r²SCAN predicts that CsNb4Cl11 [Pmma, #51] has a bulk over shear modulus of 1.68, a longitudinal sound speed of 3.25 km/s, a transverse sound speed of 1.87 km/s, a mean sound speed of 2.08 km/s, a Debye temperature of 213 K and a minimum lattice thermal conductivity of 0.46 W/(m K).

GGA-PBEsol gives Fe_Al (site 1 of 3) in Pd4NiAl5 [P4/mmm, #123] (1-in-20 replacement) a substitution energy of 1.88 eV.

r²SCAN predicts that Cs2K4Zn2O5 [C2/m, #12] has a mean Bader basin volume (Cs) of 35.6 Å³, a mean Bader basin volume (K) of 19.9 Å³, a mean Bader basin volume (Zn) of 14.7 Å³ and a mean Bader basin volume (O) of 18.6 Å³.

r²SCAN shifted to the HSE06 gap predicts that Na2ZnO2 [P21/c] has a refractive index at 589 nm (at 26° from c) of 1.78, a refractive index at 589 nm (along b) of 1.80 and a refractive index at 589 nm (at 31° from a) of 1.83.

r²SCAN predicts that TiNbIn2 [P4/mmm, #123] has a resistivity times mean free path along worst axis of 21.4 ×10⁻¹⁶ Ω m².

r²SCAN+rVV10 predicts that RbLiPr2S4 [Cmcm, #63] has a hole mass (along c) of 0.78 m_e, a hole mass (along a) of 2.7 m_e and a hole mass (along b) of 5.8 m_e.

optB88-vdW gives antifluorite Mg2Pb a lattice constant a of 6.882 Å. Measurements on it find a = 6.836 Å (antifluorite, 298 K).

r²SCAN with HSE06's shift gives hafnium silicon oxynitride glass (Si/(Hf+Si) = 0.42, N/(N+O) = 0.06) (remark: a learned potential made the glass) a computed Tauc gap of 4.890 eV and a refractive index at 633 nm of 1.888.

PBEsol+U gives CsFeI2Br [C2/m, #12] (up-up-down magnetic order) a largest spin moment on one atom of 3.646 μB and an energy relative to the parallel start of -0.076 meV per Fe atom.

MACE-MPA-0 (machine-learned potential) gives Mn2VAl3 [P4/mmm, #123] a bulk modulus of 142 GPa.

r²SCAN predicts that Sr6NbO8 [Fm-3m] has a volume of 17.2 Å³/atom.

r²SCAN+SOC gives Ge4SiS6 [Cc] a undoped Seebeck coefficient (best conducting, 900 K) of -654 μV/K, a undoped Seebeck coefficient (second, 900 K) of -160 μV/K and a undoped Seebeck coefficient (third, 900 K) of 184 μV/K.